First-principles data

Within TM, WF3 (space group C2/m) (+1.6% biaxial strain in the (001) plane) is found to have a calculated electronic band gap of 0.58 eV. Within HSE06, Rb4ThMo4O16 (rubidium thorium molybdenum oxide) (space group C2/c, no. 15) is found to have a calculated electronic band gap of 5.15 eV. Within HSE03, the (110) surface of InSn3Se4 (space group P4/mmm) (14.8 Å film) is found to have a calculated electronic band gap of 0.00 eV. Within HSE06, Mn4SnC2As (space group P-6m2) (remark: not the ground state) is found to have a calculated electronic band gap of 0.00 eV.